| formula | space group | functional | result |
|---|---|---|---|
| ilmenite-type ZnGeO3 | R-3 | rigid-ion Morse (force field) | cell volume (hexagonal axes) 291.8 Å³; number of formula units Z 6 |
| Sr₃In₂(SeO₃)₆ | No. 167 | r²SCAN | unit cell volume (hexagonal axes) 2824 Å³; number of atoms in the cell 174 |
| PbAc₂I₂ | No. 164 | r²SCAN+rVV10 | unit-cell volume 221.7 Å³; number of atoms in the cell 5; volume per atom 44.34 Å³ |
| Ti₃Fe₂RuGe₃ | No. 38 | r²SCAN | unit-cell volume (18 atoms) 256.9 Å³ |